* BeOsRuO [#156]: r²SCAN TD-DFT optical penetration depth δp at λ = 30.4 nm 20.1 nm, TD-DFT optical penetration depth δp at λ = 58.4 nm 3.9 nm, R(30.4 nm) from TDDFT 1.28 %, R(58.4 nm) from TDDFT 33.9 %
* Al5PSb4 [#160]: SCAN hole eff. mass (directional harmonic avg.) 0.206 m₀
* BiLi3Br6 [#146]: r²SCAN calculated band gap 3.77 eV
* Fe2NaCsO4 [#28]: PBE volume per atom 17.3 Å³/atom
* Fe2Ca2O5 [#47]: r²SCAN+U maximum atomic magnetic moment μ_max 3.71 μB, μ_0M_s 0.00 T, energy by which FM order is favored over the best competing order -349.8 meV per magnetic atom; vs expt.: Fe2Ca2O5 (Pnma): ordered moment 4.5 μB (for Fe, 4.2 K)
* PbCu2Pd4O8 [I4/mmm]: r²SCAN calculated direct band gap 0.72 eV
* VAgNa2Se4 [#7]: HSE06 calculated band gap 1.05 eV
* BiTlCs2Br6 [#83]: r²SCAN+rVV10 net spin moment 0.00 Bohr magnetons per atom
* B2 CoAl [Pm-3m], at 12 GPa: PBE volume per atom 10.9 Å³/atom
* MoVN2 [#194]: r²SCAN volume per atom 9.2 Å³/atom
* PbAgSr [#194]: r²SCAN compression modulus 37 GPa
* Sn2Cs3Sb2Br [#69]: r²SCAN theoretical density 4.26 g/cm^3, energy relative to competing phases 17 meV per atom, E_coh per atom 2.70 eV per atom